Computed values

Cs2PO3 (space group C2/m) by DFT (r2SCAN) => ion-clamped dielectric constant 2.57, frequency of the lowest Γ-point optical mode 31 cm⁻¹, maximum zone-center phonon frequency with LO-TO splitting 1097 cm⁻¹
Li2Br3O2(ClO2) (space group P-1) by DFT (r2SCAN) => ion-clamped dielectric constant 3.38
TlZnC3N3 (space group R-3c) by DFT (r2SCAN) => ion-clamped dielectric constant 2.58, frequency of the lowest Γ-point optical mode -45 cm⁻¹, maximum zone-center phonon frequency with LO-TO splitting 2221 cm⁻¹
chalcopyrite BeCN2 (space group I-42d) by DFT (r2SCAN) => ion-clamped dielectric constant 4.60, frequency of the lowest Γ-point optical mode 628 cm⁻¹, maximum zone-center phonon frequency with LO-TO splitting 1252 cm⁻¹, mean polar phonon frequency 935 cm⁻¹